DFT results

According to r2SCAN meta-GGA, tetragonal Au12Cu3Cr (P4/mmm) has an average Bader volume of Cr of 11.2 Å³, an average Bader volume of Cu of 11.5 Å³ and an average Bader volume of Au of 18.0 Å³.
According to PBE0, a pair made of an interstitial H atom and a vacancy on the O sublattice (H_{i}–V_{O}) in α-quartz silica has a pairing energy (V_{O} (q = 0) + H_{i} (q = +1) ⇌ (V_{O}–H_{i}) (q = +1), positive = bound) of 0.83 eV and a pairing energy (V_{O} (q = 0) + H_{i} (q = -1) ⇌ (V_{O}–H_{i}) (q = -1), positive = bound) of 0.70 eV.
According to DFT (PBEsol), Co on the Ir site (Co_{Ir}) (next to 6 Gd and 3 In) in trigonal InIrGd (P31m) (1 in 9) has an a-axis length of 7.412 Å, a unit cell dimension c of 3.945 Å, a mean distance between the dopant and its 9 nearest neighbours of 2.909 Å and a relative change in volume per atom of -0.573 %.
At the r2SCAN meta-GGA level, orthorhombic RhNa3O2 (Ibam) shows a cell volume per atom of 13.9 Å³/atom.
At the HSE06 hybrid DFT level, an O interstitial (O_{i}) in rock-salt quicklime (Fm-3m) shows a (+/0) defect level above the top of the valence band of 0.18 eV, a (+/0) defect level below the bottom of the conduction band of 5.13 eV, a (0/2−) defect level above the top of the valence band of 3.61 eV and a (0/2−) defect level below the bottom of the conduction band of 1.71 eV.
At the r2SCAN meta-GGA level, ThCr2Si2-type Co2SrP2 shows a calculated density of 5.39 g/cm3, a decomposition energy ΔEd (compound minus competing phases) of -72 meV/atom, a cohesive energy Ec of 4.45 eV per atom and a density of states at the Fermi energy of 0.47 per eV per atom.
At the HISS+SOC level, a freestanding sheet of PbAt2 (two layers, turned 180°, At over At) shows a calculated energy band gap of 1.27 eV.
At the r²SCAN + spin-orbit coupling level, tetragonal Ga2Rh4CoCr (P4/mmm) shows a μ_orb of Co (spins ∥ c) of 0.098 μ_B and an orbital moment per Co atom (M ∥ a) of 0.098 μ_B.
At the r2SCAN meta-GGA level, monoclinic FeK2P2S6 (P2_1/c) shows a C11 of 81.4 GPa, a C12 of 10.3 GPa, a C13 of 10.2 GPa, a C22 of 26.0 GPa, a C23 of 10.5 GPa and a C33 of 18.3 GPa.
According to r2SCAN meta-GGA, AgGaGeS4 (I-4) has a directional harmonic mean hole mass ⟨1/mh*⟩⁻¹ of 1.443 m_e.
According to BSE on r²SCAN, orthorhombic calcium stannate has an O K-edge linear dichroism of 1.34 Mb and a Bethe-Salpeter exciton binding energy Eb of the first O 1s absorption peak of -0.5 eV.
At the r²SCAN+U and HSE06 level, orthorhombic CrMnLaSr3O8 (Amm2) shows a k²_max (thickness-shear mode) of 0.4 %, a maximum clamped-film piezoelectric constant e31,f of 0.34 C/m² and a maximum harvesting FOM (e31,f)²/(ε_0ε_r) of 0.69 GPa.